Task: estimate the HISS result for SnZnBa (Cmcm).
Answer: average DOS within approximately ±0.4 eV of the Fermi level 0.178 states/eV per atom

Task: estimate the r²SCAN+rVV10 result for the (001) surface of BaBi2O4 (C2/m) (ending in O over BaBi).
Answer: azimuthally averaged tensile surface stress 0.1 N/m